First-principles data

Compound, Space group, Theory, Result
SrIn₂PbCl₆, No. 146, DFT-PBEsol, volume of the unit cell (hexagonal axes) 977.6 Å³; number of formula units Z 3; volume per atom 32.59 Å³
VAlB₄, No. 191, DFT-r2SCAN, volume of the unit cell 48.90 Å³; number of atoms in the cell 6
EuPd₂Ge₂, No. 129, CHGNet 0.3.0 (machine-learned potential), unit-cell volume (10 atoms) 197.6 Å³
RhIrCu₄, No. 123, HISS, volume of the conventional unit cell (Z = 1) 75.53 Å³